Calculated properties

monoclinic Nb₂BiS₆ (C2/m), -1% (001) biaxial strain
functional: DFT-r2SCAN
mean atomic volume: 23.3 Å³ per atom

tetragonal LaAu₂GaGe (P4/nmm)
functional: DFT-r2SCAN
remark: metallic, and in good metals electrons carry most of the heat
Pugh's ratio B/G: 2.59
speed of sound (longitudinal): 3.80 km/s
S-wave velocity V_S: 1.92 km/s
average sound speed v_avg: 2.15 km/s
Debye temperature: 233 K
κ_L,min: 0.56 W/(m K)

Pb2IF3 (Cmcm)
functional: DFT-r2SCAN
V_zz(Pb): -23.6 ×10²¹ V/m²
asymmetry parameter η of the Pb EFG tensor: 0.09
V_zz(I): -5.31 ×10²¹ V/m²
asymmetry parameter η of the I EFG tensor: 0.03
I quadrupolar coupling constant C_Q (absolute value): 88.4 MHz
maximum iodine nuclear quadrupole resonance (NQR) frequency: 26.5 MHz

monoclinic Cs₂ThO₃ (C2/m)
functional: r²SCAN+rVV10
magnetic moment per atom: 0.00 μB per atom

beta-cristobalite SiO2 (I-42d), +4.5% shear strain between [100] and [001]
functional: DFT (LDA)
remark: doubtful
direction-averaged hole mass m_h (harmonic mean): 1.946 m0

rhombohedral MoTeS (R3m)
functional: r²SCAN+rVV10
mean Mo Bader volume: 14.3 Å3
mean Te Bader volume: 27.3 Å3
mean S Bader volume: 22.3 Å3

trigonal Cs₃BrCl₂ (P-3m1)
functional: r²SCAN+rVV10
VB1–VB2 splitting: 0.00 eV

Co2PdNb4Se12 (C2/m)
functional: r²SCAN+rVV10
first-neighbor distance r(Co–Se): 2.35 angstrom
first-neighbor distance r(Pd–Se): 2.44 angstrom
first-neighbor distance r(Nb–Se): 2.52 angstrom